MgAgAu$_{4}$ [C2/m] | r²SCAN | resistivity × MFP, worst axis: 11.3 ×10⁻¹⁶ Ω m²
La3CTe2 [C2/c] | r2SCAN+rVV10 | resistivity × MFP, worst axis: 41.8 ×10⁻¹⁶ Ω m²
SrIrGa$_{3}$ [I4mm] | r²SCAN | resistivity × MFP, worst axis: 18.6 ×10⁻¹⁶ Ω m²
Ag$_{5}$Au$_{5}$In [P$\bar{1}$] | r²SCAN | resistivity × MFP, worst axis: 18.2 ×10⁻¹⁶ Ω m²
TaW$_{2}$ [I4/mmm] | r²SCAN | resistivity × MFP, worst axis: 12.3 ×10⁻¹⁶ Ω m²
RhPdGa$_{2}$ [P4/mmm] | r²SCAN | resistivity × MFP, worst axis: 13.0 ×10⁻¹⁶ Ω m²
MgPd$_{3}$Sn$_{2}$ [C2/m] | r²SCAN | resistivity × MFP, worst axis: 32.3 ×10⁻¹⁶ Ω m²
Y$_{6}$Rh$_{5}$Au [Cmmm] | r²SCAN | resistivity × MFP, worst axis: 15.4 ×10⁻¹⁶ Ω m²
Ir$_{2}$PdSn$_{4}$ [R$\bar{3}$m] | r²SCAN | resistivity × MFP, worst axis: 38.4 ×10⁻¹⁶ Ω m²
Sc2MnCo2 [Immm] | r²SCAN | resistivity × MFP, worst axis: 21.3 ×10⁻¹⁶ Ω m² | transport spin polarisation: 45 %
Y2AuZn2 [C2/m] | r²SCAN | resistivity × MFP, worst axis: 25.6 ×10⁻¹⁶ Ω m²
Hf$_{3}$ZrZnGa$_{11}$ [P4mm] | r²SCAN | resistivity × MFP, worst axis: 39.2 ×10⁻¹⁶ Ω m²